formula & symmetry & functional & calculated absorption onset relative to the band gap [eV] & optical absorption edge at 10 μm⁻¹ (direct transitions only) [eV] & α at 589 nm (direct transitions only) [per μm] & photovoltaic efficiency limit of a 0.5 μm film from direct optical transitions [%] \\
\hline
TlI & Cmcm & r²SCAN shifted to the HSE06 gap with spin–orbit coupling & 0.21 & 2.76 & 0.00 & 14.7 \\
Ce3AmZr4O14 & R-3m & r²SCAN+U shifted to the HSE06 gap & 0.02 & 2.57 & 0.00 & 5.6 \\
Ag2Cr3NbS8 & P2/m, no. 10 & r²SCAN shifted to the HSE06 gap & 0.22 & 1.33 & 30 & 24.8 \\
Cu2MnHfS4 & I-42m, no. 121 & r²SCAN shifted to the HSE06 gap & 0.15 & 3.03 & 0.00 & 6.7 \\
Eu2ScNbO7 & Imma, no. 74 & r²SCAN shifted to the HSE06 gap & 0.27 & 3.22 & 0.00 & 5.9 \\
KSbH2Br8 & P-1 & r²SCAN+rVV10 shifted to the HSE06 gap & 0.07 & 2.40 & 3.4 & 21.7 \\
RbBaZnF6 & Imma, no. 74 & r²SCAN shifted to the HSE06 gap & 0.29 & 2.32 & 1.4 & 20.4 \\
ZnIn2Te3Se & P1, no. 1 & r²SCAN+rVV10 shifted to the HSE06 gap & 0.07 & 2.49 & 3.9 & 26.7 \\